Calculated properties

r²SCAN predicts that monoclinic MgCdSn2O6 (#6) has a conventional cell volume of 140.7 Å³, a number of formula units Z of 1 and a volume per atom of 14.07 Å³. SevenNet-0 (machine-learned potential) gives L12 LuAl3 a conventional cell volume of 74.43 Å³ and a number of formula units Z of 1. r²SCAN gives Rb3PdO2 (P41212) a conventional cell volume of 597.4 Å³ and a number of formula units Z of 4. r²SCAN gives cubic KBaN (#216) a conventional cell volume of 292.9 Å³ and a number of formula units Z of 4. GGA-PBEsol predicts that hexagonal RbTlSc2Se4 (#187) has a conventional cell volume of 205.5 Å³ and a number of atoms in the cell of 8. GAM predicts that tetragonal Ru8Co (#139) has a conventional cell volume (Z = 2) of 253.2 Å³. r²SCAN gives tetragonal Sc4SnSe3 (#139) a conventional cell volume (Z = 2) of 348.0 Å³. r²SCAN gives hexagonal Y2IrSi3 (#194) a conventional cell volume (24 atoms) of 458.6 Å³. PBE+U predicts that trigonal La3Mn5SnO14 (#150) has a conventional cell volume of 323.8 Å³, a number of atoms in the cell of 23 and a volume per atom of 14.08 Å³. GGA-PBE gives cubic Ni4SnBi12 (#204) a conventional cell volume of 914.6 Å³ and a number of formula units Z of 2. SG4 predicts that MgHg4Zn2Te7 (Imm2) has a conventional cell volume (Z = 2) of 905.8 Å³. GFN1-xTB (tight binding) gives In3Ga4P6As (R3m) a conventional cell volume (hexagonal axes) of 1002 Å³, a number of atoms in the cell of 42 and a volume per atom of 23.87 Å³.